Calculated properties

When a neutral missing Cu atom in AlZn<sub>2</sub>CuS<sub>4</sub> [#121] (Cu-rich) is calculated with DFT-r2SCAN, the defect formation energy is 0.95 eV. When a neutral In antisite on the Sn site (5-fold site) in Sn<sub>3</sub>InRh<sub>4</sub>La<sub>2</sub> [#115] (30-atom cell, from the pure elements) is calculated with r2SCAN+SOC (remark: doubtful: it includes the strain energy of another functional's geometry), the defect formation energy is 0.55 eV. When a neutral Ta antisite on the Ti site in Ti<sub>2</sub>WTa<sub>3</sub>C<sub>6</sub> [#2] (24-atom cell, from the pure elements) is calculated with r2SCAN+SOC (remark: doubtful: it includes the strain energy of another functional's geometry), the defect formation energy is 0.78 eV. We ran DFT (LDA) on neutral H at an interstitial site in WB<sub>4</sub> [#194] (40-atom cell, W-rich) (remark: doubtful: it includes the strain energy of another functional's geometry) and found that its defect formation energy is 0.35 eV. When a neutral missing Ti atom in Ti<sub>3</sub>B<sub>4</sub> [#71] (site 4j at 0.5 0 0.19, Ti-rich) is calculated with DFT-r2SCAN, the defect formation energy is 5.13 eV. When a neutral missing Pb atom (site 5 of 5) in CdPb<sub>5</sub>Se<sub>3</sub>Te<sub>3</sub> [#25] (24-atom cell, from the pure elements) is calculated with SevenNet-0 (machine-learned potential), the defect formation energy is 0.96 eV. We ran BEEF-vdW on a neutral O interstitial in Sr2PdAg [P21/m] (32-atom cell, from the pure elements) (remark: doubtful: it includes the strain energy of another functional's geometry) and found that its defect formation energy is -4.05 eV. We ran rSCAN on a neutral Ru antisite on the Zr site (site 3 of 3) in AlRu<sub>6</sub>Zr<sub>5</sub> [#71] (24-atom cell, from the pure elements) (remark: doubtful: it includes the strain energy of another functional's geometry) and found that its defect formation energy is 3.01 eV.